Simulation summary

r2SCAN+rVV10 run on C6H5K2NaO7 (space group P-1) finished: field gradient Vzz (Na) = -0.39 ×10²¹ V/m², field gradient's asymmetry (Na) = 0.82, quadrupole coupling size (Na) = 0.980 MHz, highest NQR line (Na) = 0.542 MHz